Calculations on hexagonal Zr2TiB6 [P6/mmm, No. 191] (spin-orbit: if heavy) with phonons alone in r2SCAN, at 300 K yield a phonon-limited resistivity at 300 K of 6.25 μΩ cm and a mean free path of electrons at 300 K in r2SCAN, with any correction for spin-orbit coupling of 41.8 nm.